Calculated properties

monoclinic Au₂PTe₃I₂ in Pm was studied in optB88-vdW, where its cell volume (8 atoms) equals 237.6 Å³ and its volume per atom equals 29.70 Å³.